When GeSe2 in Pa-3, cubic is calculated with CHGNet 0.3.0 (machine-learned potential), the volume of the conventional unit cell (Z = 4) is 279.7 Å³ and the volume per atom is 23.31 Å³.

We ran r2SCAN+rVV10 on ordered Hg0.125Cd0.875Te in F-43m, cubic and found that its volume of the conventional unit cell is 2218 Å³, its number of atoms in the cell is 64 and its volume per atom is 34.66 Å³.